{"compound": "PbHfO3", "space_group": "R3c", "method": "DFT-r2SCAN", "unit cell volume (hexagonal axes) [Å³]": 427.2, "number of formula units Z": 6}
{"compound": "Ga2V", "space_group": "P6_222, #180", "method": "DFT-HSE06", "cell volume (9 atoms) [Å³]": 133.8, "volume per atom [Å³]": 14.87}
{"compound": "iodyl fluoride (IO2F)", "space_group": "C2, #5", "method": "DFT-r2SCAN", "cell volume V (Z = 4) [Å³]": 263.2}
{"compound": "VCl3", "space_group": "P-1", "method": "r2SCAN+U+rVV10", "unit cell volume (8 atoms) [Å³]": 184.8}
{"compound": "BaAl4", "space_group": "I4/mmm", "method": "DFT-r2SCAN", "unit cell volume (10 atoms) [Å³]": 236.4}
{"compound": "AlGaInSb3", "space_group": "P3m1, #156", "method": "DFT-r2SCAN", "unit-cell volume (Z = 1) [Å³]": 187.0}
{"compound": "Cu2SiS3", "space_group": "Imm2, #44", "method": "HISS", "volume of the unit cell (12 atoms) [Å³]": 211.8}
{"compound": "Ni6SnAs", "space_group": "P4/mmm", "method": "DFT-r2SCAN", "cell volume V (8 atoms) [Å³]": 94.80, "volume per atom [Å³]": 11.85}
{"compound": "NaBaYB2O6", "space_group": "R-3, #148", "method": "DFT-r2SCAN", "cell volume (hexagonal axes) [Å³]": 889.0, "number of atoms in the cell": 66}
{"compound": "TiAl3-type Pd3Ta", "method": "DFT-r2SCAN", "conventional cell volume [Å³]": 121.4, "number of formula units Z": 2}
{"compound": "Zr3SiS8", "space_group": "P-3m1, #164", "method": "DFT (LDA)", "cell volume V [Å³]": 239.9, "number of formula units Z": 1}
{"compound": "Bi2ScSe4", "space_group": "R-3m, #166", "method": "GFN1-xTB (tight binding)", "remark": "doubtful: it relaxed to a cell whose proportions differ from the given one's by over 8%", "conventional cell volume (hexagonal axes) [Å³]": 476.6, "number of atoms in the cell": 21}
{"compound": "AlBi2MnO6", "space_group": "R3, #146", "method": "DFT-r2SCAN", "conventional cell volume (hexagonal axes, 30 atoms) [Å³]": 353.9, "volume per atom [Å³]": 11.80}
{"compound": "IrAuCs2Cl6", "space_group": "Fm-3m, #225", "method": "SevenNet-l3i5 (machine-learned potential)", "unit cell volume (40 atoms) [Å³]": 1115}
{"compound": "Co2As2O7", "space_group": "P21/c", "method": "r2SCAN+U", "cell volume [Å³]": 539.9, "number of formula units Z": 4, "volume per atom [Å³]": 12.27}
{"compound": "Fe4TiSc", "space_group": "F-43m, #216", "method": "optB88-vdW", "remark": "doubtful", "cell volume (24 atoms) [Å³]": 317.0}
{"compound": "In4YLaCa2Si4", "space_group": "C2/m, #12", "method": "MACE-MPA-0 (machine-learned potential)", "unit cell volume (Z = 2) [Å³]": 601.1, "volume per atom [Å³]": 25.05}
{"compound": "MgTa2P6O21", "space_group": "P2_1/c, #14", "method": "DFT-r2SCAN", "conventional cell volume (60 atoms) [Å³]": 801.6}
{"compound": "Ti2CaBaO6", "space_group": "Fm-3m, #225", "method": "WC", "unit-cell volume [Å³]": 482.4, "number of formula units Z": 4}
{"compound": "AuInO2", "space_group": "R-3m", "method": "r2SCAN+rVV10", "unit-cell volume (hexagonal axes, Z = 3) [Å³]": 174.7}
{"compound": "PbCa2F6", "space_group": "P-62m, #189", "method": "DFT-HSE06", "conventional cell volume [Å³]": 123.9, "number of formula units Z": 1}
{"compound": "Al5GaInSb6As", "space_group": "P1, #1", "method": "DFT-r2SCAN", "conventional cell volume (Z = 1) [Å³]": 406.3}
{"compound": "Li3Fe2O5", "space_group": "P-1", "method": "r2SCAN+U", "conventional cell volume (Z = 2) [Å³]": 170.4}
{"compound": "Na2KSbO4", "space_group": "I-42m, #121", "method": "DFT-HSE06", "unit-cell volume [Å³]": 266.6, "number of formula units Z": 2, "volume per atom [Å³]": 16.66}